Computed values

r²SCAN predicts that Pd3Ag4Au4 (space group #38) has an atomic volume of 17.6 Å³ per atom. r²SCAN gives Y5Pd4Ag (space group #123) an ε2^inter(0.5 eV) of 24, an ε2^inter(0.75 eV) of 8.9, an ε2^inter(1 eV) of 7.0, an ε2^inter(1.25 eV) of 9.4, an ε2^inter(1.5 eV) of 11 and an ε2^inter(2 eV) of 7.1. DD-RSH-CAM predicts that an oxygen antisite on the nitrogen site in Sm2O2(CN2) (space group #164) (remark: 4f levels left out) has a transition level (1+/1-) above Ev of 3.89 eV, a transition level (1+/1-) below Ec of 2.21 eV, a double acceptor level (1-/2-) above Ev of 5.79 eV, a double acceptor level (1-/2-) below Ec of 0.31 eV, a triple acceptor level (2-/3-) above Ev of 6.01 eV and a triple acceptor level (2-/3-) below Ec of 0.08 eV. r²SCAN gives Ti2TaMoGeSi (space group #6) (superlattice, 2/2 stacking) an atomic volume of 15.5 Å³ per atom. r²SCAN predicts that MnCoAl2 (space group #123) has a calculated VBM–CBM gap of 0.00 eV. r²SCAN predicts that La2NiIr4Sn3 (space group P-4m2) has a maximum spin moment within an atomic sphere of 0.60 μB. r2SCAN+rVV10 gives KMnAuS2 (space group #67) a calculated Eg^dir of 1.82 eV and a calculated energy gap including spin-orbit interaction of 1.57 eV. r2SCAN+rVV10 predicts that NbWSeS3 (space group #6) has an elastic stiffness C44 of 13.1 GPa, an elastic stiffness C55 of 13.6 GPa, an elastic stiffness C66 of 75.0 GPa, an elastic stiffness C15 of -3.7 GPa, an elastic stiffness C25 of 3.3 GPa and an elastic stiffness C35 of -0.2 GPa. r2SCAN+rVV10 predicts that Fm-3m NdSb(100) on Pmc21 AlInN2(010) [wurtzite (10-10)] has a smallest cross-interface atomic separation of 2.17 Å and an interface dipole of -0.21 eV. r²SCAN gives Ta2Nb5Sn (space group I4/mmm) an unscreened free-electron (Drude) plasma energy of 4.15 eV, a minimum principal-axis bare plasma energy ħω_p,min of 3.60 eV, a lowest plasmon energy of 20.14 eV, a plasmonic quality factor −ε1/ε2 at 633 nm of 0.41, a solar absorptance αs (opaque) of 37 % and a T_vis of a 10 nm film of 25 %. r2SCAN with spin–orbit coupling gives holes in K4BaU3O12 (space group #229) a thermopower at 300 K for a doping level of 1e+18 cm⁻³ of 581 μV/K, a thermopower at 300 K for a doping level of 1e+19 cm⁻³ of 384 μV/K, a thermopower at 300 K for a doping level of 1e+20 cm⁻³ of 195 μV/K and a thermopower at 300 K for a doping level of 1e+21 cm⁻³ of 61 μV/K. HLE17 gives 1T-NbS2 (space group P-3m1) (at 2 GPa) an average DOS within approximately ±0.2 eV of the Fermi level of 0.673 states/eV per atom and a mean carrier speed at the Fermi energy of 3.919 10⁵ m/s. r²SCAN predicts that Sn at infinite dilution in ThRh2Ge2 (space group #139) (remark: it replaces Ge) has a solution energy at the solubility limit of 0.54 eV and a ΔV on adding the solute of 8.3 Å³ per solute atom. r²SCAN gives BaPd(SO4)2 (space group C2/m) a hole eff. mass (b direction) of 1.9 m₀. HSE06 with spin–orbit coupling predicts that Ba3In2O5Se (space group P4/mmm) has a Sa (undoped, 900 K) of -450 μV/K and a thermoelectric power of the undoped crystal parallel to the c axis at 900 K of -817 μV/K. r²SCAN predicts that Ti2N2S (space group #194) has a reflectance at a wavelength of 450 nm of 43 %, a reflectance at a wavelength of 550 nm of 42 %, a reflectance at a wavelength of 633 nm of 41 % and a reflectance at a wavelength of 650 nm of 41 %.